First-principles data

Within optB86b-vdW, Hf<sub>4</sub>Si<sub>2</sub>CP (P-3m1) is found to have a theoretical bandgap energy of 0.00 eV.
VCoNiGa (I-4m2) was studied in r²SCAN, where its Ga 4s orbital occupancy per atom equals 1.2, its E<sub>F</sub>-referenced center of mass of the occupied Ga 4s partial DOS equals -8.18 eV, its Ga 4p orbital occupancy per atom equals 2.8 and its E<sub>F</sub>-referenced center of mass of the occupied Ga 4p partial DOS equals -4.12 eV.
Within r²SCAN, AgMn<sub>2</sub>S<sub>4</sub> (Fd-3m) is found to have an average Ag Bader charge of 0.48 e, an average Mn Bader charge of 1.35 e and an average S Bader charge of -0.80 e.
V<sub>2</sub>RhIr (Cmmm) was studied in r²SCAN, where its formation energy from the elements equals -0.51 eV atom⁻¹.
Within r²SCAN+U, Fr<sub>2</sub>LiCeBr<sub>6</sub> (Fm-3m) is found to have a ΔE to next VB (same spin) of 1.30 eV and a magnitude of the VBM offset between spin channels of 1.31 eV.
Within r²SCAN+rVV10, defect chalcopyrite ZnGa<sub>2</sub>Te<sub>4</sub> is found to have a Zn 3d orbital occupancy per atom of 10, a DOS-weighted average of E − E<sub>VBM</sub> over occupied Zn 3d states of -6.98 eV, a Ga 4s orbital occupancy per atom of 1.2, a DOS-weighted average of E − E<sub>VBM</sub> over occupied Ga 4s states of -7.06 eV, a Ga 4p orbital occupancy per atom of 1.9 and a Te 5s orbital occupancy per atom of 1.7.
Within r²SCAN, Ti4Nb3Bi (P4/mmm) is found to have a Bi 6p orbital occupancy per atom of 3.6 and an E<sub>F</sub>-referenced center of mass of the occupied Bi 6p partial DOS of -4.09 eV.
SrN<sub>2</sub>I<sub>2</sub> (C2/m) was studied in r²SCAN + spin-orbit coupling, where its spin-orbit-induced spin splitting in the valence band equals 0.00 meV, its VB spin-splitting coefficient α equals 0.00 eV Å, its SOC-induced conduction-band spin splitting equals 0.00 meV and its spin-splitting parameter α of the conduction band equals 0.00 eV Å.
Sr<sub>2</sub>CaV<sub>2</sub>O<sub>8</sub> (R-3m) was studied in r²SCAN, where its energy above hull (E<sub>hull</sub>) equals 18 meV per atom, its energy of cohesion equals 5.99 eV atom⁻¹ and its density ρ equals 4.14 g/cm³.
P4/nmm ThOSe(001) on P-3m1 BaMg2Sb2(0001) was studied in r²SCAN+rVV10 with HSE06 band edges, where its valence-band offset (ThOSe minus BaMg<sub>2</sub>Sb<sub>2</sub>) equals -1.54 eV and its conduction-band offset (ThOSe minus BaMg<sub>2</sub>Sb<sub>2</sub>) equals -1.40 eV.
the fcc Ag(111)/scheelite CaWO<sub>4</sub>(101) interface was studied in r²SCAN+rVV10 (remark: this method failed a lab check: work of separation), where its work of separation equals 0.571 J m-2.
P21 HfZrO4(001) [ferroelectric hafnia (100)] on P42/mnm MnF2(100) was studied in r²SCAN+rVV10, where its work of separation equals 0.773 J m-2, its shortest nearest-neighbour distance across the interface equals 2.09 Å and its interface dipole potential step ΔV equals -0.289 eV.
cubic Rb<sub>2</sub>Se(110) on cubic Si(110), fit 4 was studied in r²SCAN+rVV10 with HSE06 band edges, where its valence-band offset (Rb<sub>2</sub>Se minus Si) equals -1.64 eV and its conduction-band offset (Rb<sub>2</sub>Se minus Si) equals -0.121 eV.
Ga<sub>2</sub>SiSe (I-42d) was studied in SevenNet-l3i5 (machine-learned potential), where its second-order elastic constant C<sub>44</sub> equals 20.00 GPa, its Voigt-Reuss-Hill Poisson ratio ν<sub>VRH</sub> equals 0.358, its speed of sound (longitudinal, polycrystalline) equals 4.564 km/s, its S-wave velocity of the polycrystalline material equals 2.145 km/s and its Debye characteristic temperature from elastic data equals 246.8 K.
Within r²SCAN, Co<sub>14</sub>Fe<sub>66</sub>P<sub>10</sub>W<sub>10</sub> amorphous alloy (remark: a learned potential made the glass) is found to have a density ρ of 9.096 g/cm³, an average coordination number of 12.545, an average bond distance of 2.592 Å and a formation energy of 0.061 eV atom⁻¹.
Within r²SCAN, MgMnPd<sub>2</sub> (P4/mmm) is found to have a maximum sphere-projected spin moment of 4.20 μB.
Ti<sub>4</sub>Pd<sub>15</sub>Au (P4/mmm) was studied in r²SCAN (remark: metallic, and in good metals electrons carry most of the heat), where its B/G ratio equals 2.31, its longitudinal sound velocity equals 5.19 km/s, its shear-wave speed c<sub>s</sub> equals 2.72 km/s, its average sound velocity equals 3.04 km/s, its Debye temperature equals 368 K and its amorphous limit of the lattice thermal conductivity equals 0.98 W/(m·K).
Within PBE+D3, La<sub>5</sub>Si<sub>3</sub> (I4/mcm) is found to have a lattice parameter a of 7.925 Å and a lattice parameter c of 13.581 Å. Measurements on it find a = 7.953, c = 14.04 Å (Cr5B3 type).
Within r²SCAN, Ga<sub>3</sub>In<sub>4</sub>As<sub>4</sub>Sb<sub>3</sub> (R3m) is found to have a cell volume per atom of 28.7 A^3/atom.
Within HSE, TaPd<sub>2</sub> (Immm) (+3.6% biaxial strain in (001), no Poisson relaxation) (remark: without LO-TO splitting) is found to have a highest optical phonon frequency at Γ of 191 cm-1.
TiNb4B6 (Cmmm) was studied in r²SCAN, where its bare intraband plasma frequency ħω_p equals 4.16 eV, its minimum unscreened ħω_p over polarizations equals 3.99 eV, its lowest volume plasmon energy E<sub>p</sub> equals 23.07 eV, its percentage of solar radiation absorbed by an opaque slab equals 43 %, its luminous transmittance of a 10 nm thick film equals 25 % and its width of the energy range where the principal components of Re ε differ in sign equals 0.00 eV.
Within DFT-LDA, HfV<sub>4</sub>W (F-43m) is found to have a mean density of states in a window of roughly ±0.2 eV centred on E<sub>F</sub> of 1.551 states/eV per atom.
BaCuAsF (P4/nmm) was studied in r²SCAN, where its magnetic moment per atom equals 0.00 μ_B/atom.
Pt<sub>2</sub>CuAl (P4/mmm) was studied in r²SCAN, where its stiffness matrix element C<sub>11</sub> equals 327 GPa, its stiffness matrix element C<sub>12</sub> equals 155 GPa, its stiffness matrix element C<sub>13</sub> equals 181 GPa, its stiffness matrix element C<sub>33</sub> equals 276 GPa, its stiffness matrix element C<sub>44</sub> equals 110 GPa and its stiffness matrix element C<sub>66</sub> equals 125 GPa.